Simulation summary

compound & space group & theory & result \\
\hline
Li5La6O6I13 & Cm & hybrid DFT (HSE06) & computed direct gap Eg^dir 2.40 eV \\
Ca5Sb2O2 & P4/mmm & r2SCAN+rVV10 & D_calc 3.80 g cm⁻³; signed distance to the hull of all other phases (positive above) 68 meV atom⁻¹; cohesive energy (E_coh) 4.61 eV per atom \\